We ran ensemble Monte Carlo (on r2SCAN's valleys corrected by HSE06) on Zn$_3$InAlSe$_6$ (space group R3, #146) and found that its average electron transit velocity for the first 50 nm traveled in a 20 kV/cm field is 0.76 10⁷ cm/s and its electron v$_d$ (20 kV/cm) is 0.915 10⁷ cm/s.